Calculated properties

According to r²SCAN, Sc₂CuGa₃ (No. 156) has an energy above hull of 0.0 meV/atom, a cohesive energy of 4.04 eV/atom, a states at Fermi level of 0.17 per eV per atom, an unenhanced Sommerfeld coefficient of 2.46 mJ/(mol K²) and a density of 5.84 g/cm³.

At the r²SCAN level, PrOs₂Si₂ (No. 139) (remark: 4f levels left out) shows an energy above hull of 0.0 meV/atom, a states at Fermi level of 0.46 per eV per atom, an unenhanced Sommerfeld coefficient of 5.45 mJ/(mol K²), a density of 10.9 g/cm³ and a formation energy with spin-orbit coupling of -0.743 eV/atom.

At the r²SCAN level, NiPt3 (Imm2) shows an energy above hull of 76 meV/atom, a cohesive energy of 5.45 eV/atom, a states at Fermi level of 0.95 per eV per atom, an unenhanced Sommerfeld coefficient of 8.96 mJ/(mol K²), a density of 18.43 g/cm³ and a formation energy with spin-orbit coupling of -0.017 eV/atom.

According to r²SCAN, Ca₄Sn₂N (No. 141) has an energy above hull of 68 meV/atom, a cohesive energy of 3.66 eV/atom, a states at Fermi level of 0.49 per eV per atom, an unenhanced Sommerfeld coefficient of 8.05 mJ/(mol K²), a density of 3.98 g/cm³ and a formation energy with spin-orbit coupling of -0.857 eV/atom.

According to r²SCAN, KAg2PS4 (I-42m) has an isochoric heat capacity (50 K) of 73.6 J/(mol K), an isochoric heat capacity (100 K) of 120.8 J/(mol K), an isochoric heat capacity (200 K) of 162.4 J/(mol K), an isochoric heat capacity (298 K) of 179.2 J/(mol K), an isochoric heat capacity (600 K) of 193.6 J/(mol K) and an isochoric heat capacity (1000 K) of 197.6 J/(mol K).

At the r²SCAN level, ScZr₃Pt₂ (No. 26) shows an energy above hull of 0.0 meV/atom, a cohesive energy of 6.32 eV/atom, a states at Fermi level of 0.48 per eV per atom, an unenhanced Sommerfeld coefficient of 6.78 mJ/(mol K²), a density of 9.44 g/cm³ and a formation energy with spin-orbit coupling of -0.911 eV/atom.

According to PBEsol+DMFT, a 2D form of NbMo₂Se₆ (No. 8) (1L) has an electronic heat capacity coefficient γ of 16.983 mJ/(mol K²).

At the r²SCAN level, BaRh₄Si₄ (No. 87) shows an energy above hull of 50 meV/atom, a cohesive energy of 5.58 eV/atom, a states at Fermi level of 0.36 per eV per atom, an unenhanced Sommerfeld coefficient of 7.74 mJ/(mol K²) and a density of 7.00 g/cm³.

According to PBEsol+DMFT, Ti₂PtPdGa₂ (No. 187) has an electronic heat capacity coefficient γ of 11.166 mJ/(mol K²).

According to r²SCAN, Sc₃Au₂Zn (No. 123) has an energy above hull of 9 meV/atom, a cohesive energy of 4.11 eV/atom, a states at Fermi level of 0.62 per eV per atom, an unenhanced Sommerfeld coefficient of 8.76 mJ/(mol K²), a density of 8.62 g/cm³ and a formation energy with spin-orbit coupling of -0.734 eV/atom.

According to r²SCAN, Zr₂PdPtGa₂ (No. 187) has an energy above hull of 65 meV/atom, a cohesive energy of 5.36 eV/atom, a states at Fermi level of 0.38 per eV per atom, an unenhanced Sommerfeld coefficient of 5.46 mJ/(mol K²), a density of 10.06 g/cm³ and a formation energy with spin-orbit coupling of -0.879 eV/atom.

At the r²SCAN level, V₄Rh₅Cu (No. 123) shows an energy above hull of 58 meV/atom, a cohesive energy of 5.32 eV/atom, a states at Fermi level of 0.84 per eV per atom, an unenhanced Sommerfeld coefficient of 19.7 mJ/(mol K²) and a density of 9.69 g/cm³.